According to r2SCAN+rVV10, the CaS(100) [Fm-3m]/PbS(100) [Fm-3m] interface has a work per unit area to separate the interface into two free surfaces of 1.02 J/m^2, a closest atomic contact across the interface of 2.82 Å and an interface dipole (ID) of -0.589 eV. At the r2SCAN+rVV10 level, the Ag(110) [Fm-3m]/VB2(10-11) [P6/mmm] interface shows a work per unit area to separate the interface into two free surfaces of 1.96 J/m^2, a closest atomic contact across the interface of 2.20 Å and a contact potential difference of -0.505 eV. At the r2SCAN+rVV10 level, F-43m GaSb(110) on P2/c ScTaO4(110) shows a work per unit area to separate the interface into two free surfaces of 0.42 J/m^2, a closest atomic contact across the interface of 1.89 Å and an interface dipole (ID) of 0.65 eV. At the r2SCAN+rVV10 level, the ZnSiAs2(110) [I-42d]/AlGaAs2(112) [P-4m2] [zincblende (110)] interface, coincidence cell 3 shows a reversible work per unit area to separate the interface into two free surfaces of 1.77 J/m^2, a minimum atom–atom separation across the interface of 2.39 Å and an interfacial dipole step Δ_dip of 0.11 eV.